Calculated properties

Ga<sub>4</sub>SbAs<sub>3</sub> (P-43m, No. 215) by MACE-MPA-0 (machine-learned potential) => unit cell volume 201.2 Å³, number of atoms in the cell 8, volume per atom 25.15 Å³